First-principles data

| crystal | space group | case | theory | S at carrier concentration 1e+18 cm⁻³ and T = 600 K [uV/K] | S at carrier concentration 1e+19 cm⁻³ and T = 600 K [uV/K] | S at carrier concentration 1e+20 cm⁻³ and T = 600 K [uV/K] | S at carrier concentration 1e+21 cm⁻³ and T = 600 K [uV/K] |
|---|---|---|---|---|---|---|---|
| Ca2GeSiN4 | I-4 | holes | r2SCAN + SOC | 816 | 618 | 420 | 228 |